With r²SCAN + spin-orbit coupling, we obtain for Al4Fe3Pd (space group P2/m) a Pd orbital magnetic moment (spin quantization axis along b) of 0.004 Bohr magnetons. Calculations on Fe6NiPd5 (space group Immm) with r²SCAN + spin-orbit coupling yield a mL(Ni) with spins along the a direction of 0.048 Bohr magnetons. With r²SCAN + spin-orbit coupling, we obtain for GeMn3Ta2 (space group P63/mmc) a mL(Ta) with spins along the a direction of -0.013 Bohr magnetons. Calculations on perovskite KVF3 (space group Pm-3m) with r²SCAN + spin-orbit coupling yield a mL(V) with spins along the a direction of -0.025 Bohr magnetons. With r²SCAN + spin-orbit coupling, we obtain for AgCoPSr (space group P4/nmm) an orbital moment μL of Co for spins parallel to the c axis of 0.008 Bohr magnetons and a mL(Co) with spins along the a direction of 0.008 Bohr magnetons. Calculations on CrFeMnSi (space group F-43m) with r²SCAN + spin-orbit coupling yield a mL(Cr) with spins along the a direction of -0.007 Bohr magnetons, a mL(Mn) with spins along the a direction of 0.013 Bohr magnetons and a mL(Fe) with spins along the a direction of -0.011 Bohr magnetons. With r²SCAN + spin-orbit coupling, we obtain for CrFe2Pt (space group I4/mmm) an orbital moment μL of Cr for spins parallel to the c axis of 0.030 Bohr magnetons, an orbital moment μL of Pt for spins parallel to the c axis of 0.063 Bohr magnetons and a mL(Pt) with spins along the a direction of 0.055 Bohr magnetons. With r²SCAN + spin-orbit coupling, we obtain for TiBr2 (space group P-3m1) a mL(Ti) with spins along the a direction of -0.020 Bohr magnetons. Calculations on Co2GaHf2 (space group P4/mbm) with r²SCAN + spin-orbit coupling yield an orbital moment μL of Co for spins parallel to the c axis of 0.061 Bohr magnetons and a mL(Co) with spins along the a direction of 0.067 Bohr magnetons. Calculations on Mg2Ni9Zr (space group R-3m) with r²SCAN + spin-orbit coupling yield an orbital moment μL of Zr for spins parallel to the c axis of -0.003 Bohr magnetons. Calculations on Zr2MoCo (space group P4/mmm) with r²SCAN + spin-orbit coupling yield an orbital moment μL of Co for spins parallel to the c axis of 0.056 Bohr magnetons and a mL(Co) with spins along the a direction of 0.055 Bohr magnetons. Calculations on FeMnTa (space group Imma) with r²SCAN + spin-orbit coupling yield a Fe orbital magnetic moment (spin quantization axis along b) of 0.061 Bohr magnetons and an orbital moment μL of Fe for spins parallel to the c axis of 0.047 Bohr magnetons. With r²SCAN + spin-orbit coupling, we obtain for CCo2GaLa (space group Cmcm) a La orbital magnetic moment (spin quantization axis along b) of -0.002 Bohr magnetons, a Co orbital magnetic moment (spin quantization axis along b) of 0.056 Bohr magnetons, a mL(La) with spins along the a direction of -0.001 Bohr magnetons and a mL(Co) with spins along the a direction of 0.043 Bohr magnetons. Calculations on FeGa2Nb6 (space group P-62m) with r²SCAN + spin-orbit coupling yield a mL(Fe) with spins along the a direction of 0.022 Bohr magnetons. With r²SCAN + spin-orbit coupling, we obtain for TiCrB3 (space group Cmcm) a m_orb(Cr) for M ∥ [0 3 −1] of -0.012 Bohr magnetons. With r²SCAN + spin-orbit coupling, we obtain for Al3FeTi2 (space group P63/mmc) a mL(Ti) with spins along the a direction of -0.001 Bohr magnetons. Calculations on VCoP (space group Pnma) with r²SCAN + spin-orbit coupling yield a Co orbital magnetic moment (spin quantization axis along b) of 0.005 Bohr magnetons and an orbital moment μL of Co for spins parallel to the c axis of 0.006 Bohr magnetons. Calculations on CrNi2Pt9 (space group P4/mmm) with r²SCAN + spin-orbit coupling yield an orbital moment μL of Cr for spins parallel to the c axis of 0.094 Bohr magnetons and a mL(Cr) with spins along the a direction of 0.101 Bohr magnetons. Calculations on Co2IrNi6 (space group C2/m) with r²SCAN + spin-orbit coupling yield a Co orbital magnetic moment (spin quantization axis along b) of 0.078 Bohr magnetons. With r²SCAN + spin-orbit coupling, we obtain for WNi6Rh (space group I4/mmm) an orbital moment μL of Rh for spins parallel to the c axis of -0.002 Bohr magnetons and a mL(Rh) with spins along the a direction of 0.003 Bohr magnetons. With r²SCAN + spin-orbit coupling, we obtain for Co4Ir2NiRh (space group P4/mmm) an orbital moment μL of Co for spins parallel to the c axis of 0.086 Bohr magnetons and a mL(Co) with spins along the a direction of 0.093 Bohr magnetons. With r²SCAN + spin-orbit coupling, we obtain for NiPd14Sb (space group Amm2) an orbital moment μL of Ni for spins parallel to the c axis of 0.064 Bohr magnetons and a Ni orbital magnetic moment (spin quantization axis along b) of 0.076 Bohr magnetons. With r²SCAN + spin-orbit coupling, we obtain for tetragonal FeZr2 a mL(Zr) with spins along the a direction of -0.003 Bohr magnetons. With r²SCAN + spin-orbit coupling, we obtain for FeRuRhGe (space group F-43m) a mL(Fe) with spins along the a direction of 0.050 Bohr magnetons, a mL(Ru) with spins along the a direction of 0.005 Bohr magnetons and a mL(Rh) with spins along the a direction of 0.022 Bohr magnetons.